* Fe$_{3}$Al$_{2}$Ge in P6$_{3}$/mmc, hexagonal: r²SCAN d$_{NN}$(Fe–Fe) 2.36 angstrom, closest Fe–Ge contact distance 2.39 angstrom, closest Fe–Al contact distance 2.74 angstrom
* Pt$_{8}$ZnAl$_{2}$ in C2/m, monoclinic: r²SCAN closest Pt–Al contact distance 2.53 angstrom, closest Pt–Zn contact distance 2.57 angstrom
* Tl2Fe2USe4 in C2/m: r²SCAN closest Fe–Se contact distance 2.44 angstrom, closest U–Se contact distance 2.88 angstrom, closest Tl–Se contact distance 3.26 angstrom
* Ca2AgAu3Zn4 in P-4m2: r²SCAN closest Au–Zn contact distance 2.53 angstrom, closest Ag–Zn contact distance 2.61 angstrom, closest Ca–Au contact distance 3.19 angstrom
* TlZrTaO$_{6}$ in P4$_{2}$nm, tetragonal: r²SCAN closest Ta–O contact distance 1.99 angstrom, closest Zr–O contact distance 2.09 angstrom, closest Tl–O contact distance 2.21 angstrom
* Mg$_{4}$MoPt$_{15}$ in P4/mmm, tetragonal: r²SCAN closest Mg–Pt contact distance 2.75 angstrom, closest Mo–Pt contact distance 2.75 angstrom, d$_{NN}$(Pt–Pt) 2.75 angstrom
* KTlPaBr$_{6}$ in P-31c, trigonal: r2SCAN+rVV10 closest Pa–Br contact distance 2.81 angstrom, closest K–Br contact distance 3.25 angstrom, closest Tl–Br contact distance 3.28 angstrom
* LaCo4Si4 in I4/m: r²SCAN closest Co–Si contact distance 2.26 angstrom, closest La–Si contact distance 3.12 angstrom
* Sb (antimony) in Im-3m, cubic: r2SCAN+rVV10 d$_{NN}$(Sb–Sb) 3.25 angstrom
* YMn2Ge2 in I4/mmm: r²SCAN closest Mn–Ge contact distance 2.51 angstrom, closest Y–Ge contact distance 3.15 angstrom
* C$_{3}$H$_{10}$HgI$_{3}$N in P2$_{1}$/c, monoclinic: r2SCAN+rVV10 closest N–H contact distance 1.03 angstrom, closest H–C contact distance 1.09 angstrom, closest Hg–I contact distance 2.73 angstrom
* MgGaAlO$_{4}$ in Imma, orthorhombic: r²SCAN closest Ga–O contact distance 1.85 angstrom, closest Al–O contact distance 1.88 angstrom, closest Mg–O contact distance 2.01 angstrom
* Hg$_{2}$VO$_{3}$(PO$_{4}$) in Cm, monoclinic: r²SCAN closest P–O contact distance 1.53 angstrom, closest V–O contact distance 1.69 angstrom, closest Hg–O contact distance 2.21 angstrom
* Pb$_{2}$NiNpO$_{8}$ in Cmmm, orthorhombic: r2SCAN+U closest Np–O contact distance 2.02 angstrom, closest Ni–O contact distance 2.08 angstrom, closest Pb–O contact distance 2.12 angstrom
* NaBaP$_{3}$O$_{6}$N$_{3}$H$_{3}$ in C2/m, monoclinic: r²SCAN closest N–H contact distance 1.02 angstrom, closest P–O contact distance 1.50 angstrom, closest Na–O contact distance 2.31 angstrom, closest Ba–O contact distance 2.68 angstrom
* Ca2NpVO6 in P21/c: r2SCAN+U closest V–O contact distance 2.00 angstrom, closest Np–O contact distance 2.08 angstrom, closest Ca–O contact distance 2.34 angstrom